Simulation summary

With r²SCAN with the coupling to phonons, we obtain for Zr3GeN [Cmcm, #63] a Sommerfeld coefficient γ (r2SCAN, SOC-corrected where applicable) of 7.19 mJ/(mol K²).

With r²SCAN with the coupling to phonons, we obtain for niobium gallium boride (Nb4GaB) [Cmcm, #63] (spin-orbit: if heavy) a Sommerfeld coefficient γ (r2SCAN, SOC-corrected where applicable) of 10.85 mJ/(mol K²).

With Eliashberg theory (on r²SCAN's linear response, with PBEsol's spin-orbit correction), we obtain for TaNi5Cu2 [I4/mmm] a Sommerfeld coefficient γ (r2SCAN, SOC-corrected where applicable) of 8.98 mJ/(mol K²), an anisotropic Eliashberg Tc (r2SCAN, with any spin-orbit correction) of 0.0 K, an electron-phonon interaction constant λ of 0.15, a Tc (isotropic Migdal–Eliashberg) of 0.0 K, an electron–phonon coupling constant times mean square phonon energy (r2SCAN, including any spin–orbit correction) of 73 meV² and a logarithmic moment ω_log of the Eliashberg spectral function at the r2SCAN level, after any spin-orbit correction of 19.9 meV.

Calculations on aluminum boride (Al3B4) [R-3m, #166] (spin-orbit: if heavy) with r²SCAN with the coupling to phonons yield a Sommerfeld coefficient γ (r2SCAN, SOC-corrected where applicable) of 3.62 mJ/(mol K²).

With Eliashberg theory (on r²SCAN's linear response, with PBEsol's spin-orbit correction), we obtain for Th2IrAu [R-3m] a Sommerfeld coefficient γ (r2SCAN, SOC-corrected where applicable) of 12.10 mJ/(mol K²), an anisotropic Eliashberg Tc (r2SCAN, with any spin-orbit correction) of 1.0 K, an electron-phonon interaction constant λ of 0.60, a Tc (isotropic Migdal–Eliashberg) of 0.9 K, a clean-limit λL (r2SCAN, SOC-corrected where applicable) of 85 nm and a ξ0 (clean limit, r2SCAN + any SOC correction) of 309 nm.

Calculations on Ti2Nb2C3Cl2 [R3m, #160] with r²SCAN with the coupling to phonons yield a Sommerfeld coefficient γ (r2SCAN, SOC-corrected where applicable) of 10.03 mJ/(mol K²).

Calculations on Sc4BC4 [I4/mmm, #139] (spin-orbit: if heavy) with r²SCAN with the coupling to phonons yield a Sommerfeld coefficient γ (r2SCAN, SOC-corrected where applicable) of 5.26 mJ/(mol K²).

Calculations on lithium magnesium boride (Li2MgB4) [R-3m, #166] (spin-orbit: if heavy) with r²SCAN with the coupling to phonons yield a Sommerfeld coefficient γ (r2SCAN, SOC-corrected where applicable) of 5.33 mJ/(mol K²).